First-principles data

- purple plague (AuAl2) (Fm-3m), +1% biaxial strain in the (001) plane: EAM (force field) energy difference ΔE with respect to the unstrained lattice -1.101 meV per atom, mean in-plane normal stress in the tension-positive convention -0.790 GPa